First-principles data

## Zn4NaAs3 (space group R-3m)
r2SCAN+rVV10 results
unit cell volume (hexagonal axes): 476.2 Å³
number of atoms in the cell: 24

## TlTaAs2O8 (space group P-3m1)
DFT (r2SCAN) results
unit-cell volume (Z = 1): 204.6 Å³